crystal, symmetry, observed, functional, remark, result
K3YbAt6, "C2, No. 5", -, r²SCAN+rVV10, "One compound that might be among its lowest competing phases, Yb6At13 (structure by analogy, space group P-1, with 38 atoms in its primitive cell), went uncalculated, so the energy above the hull may be too low", energy above hull 51 meV/atom
RbLaTe4, "P4/nbm, No. 125", -, r²SCAN+rVV10, -, energy above hull 0.0 meV/atom; cohesive energy 3.71 eV/atom; density 5.46 g/cm³; formation energy with spin-orbit coupling -1.190 eV/atom
Li2CaHfCl8, "P-1, No. 2", -, r²SCAN+rVV10, -, energy above hull 50 meV/atom; cohesive energy 4.17 eV/atom; density 2.88 g/cm³; formation energy with spin-orbit coupling -2.286 eV/atom
FeF3, P6/mmm, "FeF3 (D0_12, R-3c): density = 3.52 g/cm³", r²SCAN+U, -, energy above hull 19 meV/atom; density 3.01 g/cm³